First-principles data

crystal & space group & theory & calculated band gap [eV] \\
\hline
SrBeAs2 & Imm2 & HSE & 0.51 \\
Li2AgPb & F-43m & GGA-PBE & 0.00 \\